Simulation summary

DFT-r2SCAN predicts that amorphous Y43Si38Al19 oxynitride with 10% N (remark: a learned potential made the glass) has a form. energy of -3.143 eV/atom.
DFT-r2SCAN predicts that amorphous silicon magnesium titanium oxynitride (Mg/(Si+Mg+Ti) = 0.42, Ti/(Si+Mg+Ti) = 0.07, N/(N+O) = 0.09) (remark: a learned potential made the glass) has a form. energy of -2.759 eV/atom.
DFT-r2SCAN predicts that amorphous magnesium silicon oxynitride (Si/(Mg+Si) = 0.47, N/(N+O) = 0.05) (remark: a learned potential made the glass) has a form. energy of -2.818 eV/atom.
DFT-r2SCAN predicts that amorphous Si85Sc15 oxide (remark: a learned potential made the glass) has a form. energy of -2.991 eV/atom.
DFT-r2SCAN predicts that a-Si$_{0.82}$Sc$_{0.18}$O$_{1.91}$ (remark: a learned potential made the glass) has a form. energy of -3.022 eV/atom.